According to r²SCAN, Mo2CrS4 (C2/c, No. 15) has a bulk modulus K of 95 GPa.